[r²SCAN] Sr2Mg12Pb7 (No. 147): total magnetic moment = 0.00 μB per formula unit
[r2SCAN+rVV10] palmierite-type strontium orthovanadate: total magnetic moment = 0.00 μB per formula unit
[r²SCAN] NiMnFeO4 (Imma): total magnetic moment = 1.00 μB per formula unit
[TM] FeSb2 (iron diantimonide) (No. 140): total magnetic moment = 2.23 μB per formula unit